{"formula": "Cd4ZnS5", "sg": "R3m", "case": "at 300 K", "xc": "r²SCAN", "frequency ω at which the normalized cumulative κL reaches 50% [1/cm]": 36, "frequency ω at which the normalized cumulative κL reaches 90% [1/cm]": 71}
{"formula": "C24H26Cl2N4O12", "sg": "P2/c", "xc": "HSE06", "calculated bandgap energy [eV]": 3.7}
{"formula": "PdSiS3", "sg": "C2/m", "xc": "r2SCAN+rVV10", "calculated minimum direct band gap [eV]": 1.636}
{"formula": "Mn2FeRh4Sb", "sg": "I4/mmm", "case": "(312) surface", "xc": "r²SCAN", "surface energy γ [J m⁻²]": 1.8}
{"formula": "CdGaBrCl4", "sg": "C2/m", "xc": "r²SCAN", "bandgap (r2SCAN, SOC not included) [eV]": 3.48}
{"formula": "NaSi2P3", "sg": "C2", "xc": "r²SCAN", "3p-projected electron count per Si site in the occupied bands": 2.5, "3p-projected electron count per P site in the occupied bands": 3.9, "DOS-weighted average of E − E_VBM over occupied P 3p states [eV]": -2.94}
{"formula": "Ni2Pd2SnSi", "sg": "P4mm", "xc": "r²SCAN", "Vzz(Si) [×10²¹ V/m²]": -1.47, "EFG asymmetry parameter η at the Si site": 0.00}
{"formula": "LiSbF4", "sg": "P213", "case": "valence-band holes", "xc": "r2SCAN with spin–orbit coupling", "remark": "The holes are so heavy that they may hop rather than move in bands, which the calculation assumes", "thermopower S with 1e+18 carriers/cm³ at 600 K [uV/K]": 830, "thermopower S with 1e+19 carriers/cm³ at 600 K [uV/K]": 632, "thermopower S with 1e+20 carriers/cm³ at 600 K [uV/K]": 433, "thermopower S with 1e+21 carriers/cm³ at 600 K [uV/K]": 230}